Simulation summary

Q: What does DFT-LDA give for Ca3AuN (Pm-3m)?
A: The conventional cell volume (5 atoms) is 104.4 Å³.

Q: What does r²SCAN give for CaCdO2 (P4/mmm)?
A: The conventional cell volume is 53.41 Å³ and the number of atoms in the cell is 4.